Computed values

| compound | symmetry | case | method | remark | result |
|---|---|---|---|---|---|
| AcLuS3 | Cmcm, no. 63 | on the lattice of AcLuSe3 | DFT (r2SCAN) | - | lowest optical phonon frequency at Γ (imaginary shown as negative) 44.09 cm⁻¹ |
| ZnAlSbTe | R3m | Te vacancy, in the growth that favours it most | r2SCAN+rVV10 with HSE06 band edges | further charges may be stable | E_form (E_F at midgap) 2.42 eV |
| YGaTeO6 | P-31c, no. 163 | at 300 K | DFT (r2SCAN) | - | lattice component of thermal conductivity (κ_l) 11 W m-1 K-1; k_L (no isotope scattering) 11 W m-1 K-1; lattice thermal conductivity κ_L for 100 nm grains 6.6 W m-1 K-1; lattice thermal diffusivity (D_lat) 4.3 mm²/s; heat capacity at constant volume (C_v) 2.49 MJ/(m³ K); heat-capacity-weighted phonon–phonon linewidth in per cent of frequency 1.2 |
| KW3Cl9 | P-31m | - | r2SCAN+U shifted to the HSE06 gap | - | calculated offset of the absorption onset above the band gap 0.21 eV; direct optical absorption onset E_onset at 10 μm⁻¹ 2.29 eV; direct absorption coefficient at 589 nm 3.5 per μm; ideal solar cell efficiency η (thickness L = 0.5 μm, direct absorption) 25.9 % |
| Cs3AcF7 | Cm, no. 8 | - | DFT (r2SCAN) | - | per-atom electron population of the occupied F(2p) states 5.6; band center ε_2p − E_VBM of occupied F states -1.06 eV |
| NiCO3 | Pnma, no. 62 | - | r2SCAN+U | - | average Ni Bader charge 1.43 e; average C Bader charge 2.39 e; average O Bader charge -1.27 e |
| Ti3V3Sb2 | R32 | - | DFT (r2SCAN) | - | per-atom electron population of the occupied Sb(5p) states 3.8; DOS-weighted average of E − E_F over occupied Sb 5p states -4.26 eV |
| C6H4N2O | P21/c, no. 14 | - | r2SCAN+rVV10 | - | per-atom electron population of the occupied C(2p) states 2.6; band center ε_2p − E_VBM of occupied C states -5.09 eV; per-atom electron population of the occupied H(1s) states 0.6; band center ε_1s − E_VBM of occupied H states -6.24 eV; per-atom electron population of the occupied O(2p) states 4.5; band center ε_2p − E_VBM of occupied O states -2.53 eV |
| NaTl5Cl6 | C2/m | - | r2SCAN+rVV10 | - | electron effective mass in a direction tilted 3 degrees from the c axis 0.39 m_e; electron effective mass along b 0.45 m_e; electron effective mass at 3° from the normal to the bc plane 0.49 m_e |
| SrAu10Al2 | Fmmm, no. 69 | - | DFT (r2SCAN) | - | worst-axis ρ_0λ 23.5 ×10⁻¹⁶ Ω m² |
| Na2NiVF7 | Imma, no. 74 | v(Na)[0] defect (site 1 of 2), 44-atom cell, from the pure elements | DFT-PBEsol | not the ground state | E_form 2.5 eV |
| D019 WIr3 | - | (20-21) face | DFT (r2SCAN) | - | WF 5.2 eV |
| Y3InSe2 | Immm, no. 71 | - | r2SCAN+rVV10 | - | bulk elastic modulus 71 GPa |
| Pd5Au2Zn | I4/mmm, no. 139 | - | DFT (r2SCAN) | - | mean interband ε″ (800–2500 nm) 40 |
| Ni0.25Mg0.75WO4 | P2/c | random alloy | r2SCAN+U | - | cell volume per atom 11 A^3/atom |
| townendite (Na8ZrSi6O18) | - | - | DFT (r2SCAN) | - | nearest-neighbour Si–O distance 1.58 Å; nearest-neighbour Zr–O distance 2.09 Å; nearest-neighbour Na–O distance 2.25 Å |
| Sr5Ag | C2/m | - | DFT (r2SCAN) | - | average Sr Bader charge 0.42 e; average Ag Bader charge -2.10 e |
| Tl2PbCu(NO2)6 | Fmmm, no. 69 | - | r2SCAN+U | - | per-atom electron population of the occupied Pb(6p) states 1.0; band center ε_6p − E_VBM of occupied Pb states -3.08 eV; per-atom electron population of the occupied Cu(3d) states 9.3; band center ε_3d − E_VBM of occupied Cu states -4.04 eV; per-atom electron population of the occupied N(2p) states 2.5; band center ε_2p − E_VBM of occupied N states -7.67 eV |
| YCoGa | Pnma | - | DFT (r2SCAN) | - | shear modulus 48.1 GPa; Young's modulus (Y) 120 GPa; Poisson's ratio ν 0.25; crystallographic density D_x 6.62 g/cm3; hydrostatic bulk modulus 79.2 GPa; elastic anisotropy index Aᵁ 0.30 |
| Ca5MgFe4(CO2)2(CO3)12 | P-1, no. 2 | - | r2SCAN+U | - | bulk elastic modulus 38 GPa |
| YAu2Cd | Fm-3m, no. 225 | - | DFT (r2SCAN) | - | calculated electronic band gap 0.0 eV |
| SrCaTe2 | R-3m, no. 166 | - | r2SCAN+SOC | - | undoped Seebeck coefficient at 900 K in the density-of-states scattering model -126 μV/K |
| YBiO4 | P2/c | - | r2SCAN+rVV10 | - | E_form -2.3 eV atom⁻¹ |
| amorphous Nb61La39 oxide | - | - | r2SCAN+rVV10 | a learned potential made the glass | dens. 5.158 g/cm3; Young's modulus (Y) 68.397 GPa; mean cationic coordination number ⟨CN⟩ 6.297; mean nearest-neighbour bond distance 2.219 Å; formation energy -3.236 eV atom⁻¹ |